DFT results

According to r2SCAN, from the optical spectrum, cubic CInNi3 (Pm-3m) has a plasma energy of the free electrons of 3.99 eV.
At the r2SCAN, from the optical spectrum level, cubic AgBiLi2 (Fm-3m) shows a plasma energy of the free electrons of 4.60 eV.
According to r2SCAN+rVV10, from the optical spectrum, trigonal C2Cl2Hf4N (P-3m1) has a plasma energy of the free electrons of 3.88 eV.
At the r2SCAN, from the optical spectrum level, cubic HfN4Ti3 (Pm-3m) shows a plasma energy of the free electrons of 7.64 eV.
According to r2SCAN, from the optical spectrum, cubic GeNiZn (F-43m) has a plasma energy of the free electrons of 8.15 eV.
At the PBEsol, from the optical spectrum level, rhombohedral LiNiSb (R-3m) (wavelength: 633, thickness: 10) shows a plasma energy of the free electrons of 5.04 eV.
According to r2SCAN, from the optical spectrum, trigonal AgH3Li4 (P3m1) has a plasma energy of the free electrons of 4.28 eV.
At the r2SCAN, from the optical spectrum level, tetragonal BiBrIKSr (P4/nmm) shows a plasma energy of the free electrons of 3.94 eV.
According to r2SCAN+rVV10, from the optical spectrum, Ti2CF2 (R-3m) has a plasma energy of the free electrons of 4.25 eV.
According to r2SCAN, from the optical spectrum, cubic AuSc2Tc (Fm-3m) (wavelength: 633, thickness: 10) has a plasma energy of the free electrons of 4.12 eV.
According to r2SCAN, from the optical spectrum, MgPdAl (P4/nmm) has a plasma energy of the free electrons of 6.36 eV.
At the r2SCAN+rVV10, from the optical spectrum level, tetragonal GeSeTh (I4/mmm) (wavelength: 633, thickness: 10) shows a plasma energy of the free electrons of 3.54 eV.
At the r2SCAN, from the optical spectrum level, C15 LuRh2 (Fd-3m) shows a plasma energy of the free electrons of 3.84 eV.
At the r2SCAN, from the optical spectrum level, trigonal AlCaSi3 (P3m1) (wavelength: 200, thickness: 10) shows a plasma energy of the free electrons of 4.93 eV.
According to r2SCAN, from the optical spectrum, SbP (Fm-3m) has a plasma energy of the free electrons of 5.85 eV.
According to PBEsol, from the optical spectrum, Li4RhH4 (I4/m) (wavelength: 633, thickness: 10) has a plasma energy of the free electrons of 4.01 eV.
According to r2SCAN+rVV10, from the optical spectrum, tetragonal LiSc4Se5 (I4/m) has a plasma energy of the free electrons of 4.02 eV.
At the r2SCAN, from the optical spectrum level, rhombohedral PTe2Ti2 (R-3m) shows a plasma energy of the free electrons of 3.09 eV.
At the r2SCAN, from the optical spectrum level, tetragonal P2Rh5ScTi (P4/mmm) shows a plasma energy of the free electrons of 3.44 eV.
At the r2SCAN, from the optical spectrum level, Ca3Ga2Si4 (P-62m) shows a plasma energy of the free electrons of 4.12 eV.
At the r2SCAN, from the optical spectrum level, tetragonal InMg3 (I4/mmm) shows a plasma energy of the free electrons of 6.86 eV.
At the r2SCAN, from the optical spectrum level, MgP (Fm-3m) shows a plasma energy of the free electrons of 6.18 eV.
According to r2SCAN, from the optical spectrum, Na3Pt2B (P4/mbm) has a plasma energy of the free electrons of 3.84 eV.
According to r2SCAN, from the optical spectrum, rhombohedral Cd2Li2Zn (R-3m) has a plasma energy of the free electrons of 7.45 eV.
At the r2SCAN+rVV10, from the optical spectrum level, BaNb4O6 (P4/mmm) shows a plasma energy of the free electrons of 3.33 eV.
At the r2SCAN+rVV10, from the optical spectrum level, orthorhombic Mo2NbSi6 (Fmmm) (wavelength: 2480, thickness: 10) shows a plasma energy of the free electrons of 3.41 eV.
At the r2SCAN+rVV10, from the optical spectrum level, tetragonal Bi5Hg2Li5 (P4/mmm) shows a plasma energy of the free electrons of 6.81 eV.
According to r2SCAN, from the optical spectrum, cubic Cu3S2 (Pn-3m) has a plasma energy of the free electrons of 3.89 eV.
At the PBEsol, from the optical spectrum level, hexagonal Au2SrZn3 (P6/mmm) (wavelength: 633, thickness: 10) shows a plasma energy of the free electrons of 6.53 eV.
At the r2SCAN, from the optical spectrum level, HfTaB4 (Immm) shows a plasma energy of the free electrons of 7.22 eV.
According to r2SCAN, from the optical spectrum, orthorhombic GeNi2Sr (Cmcm) has a plasma energy of the free electrons of 3.93 eV.
According to r2SCAN, from the optical spectrum, orthorhombic Cl15Cu5Li18 (Amm2) has a plasma energy of the free electrons of 2.11 eV.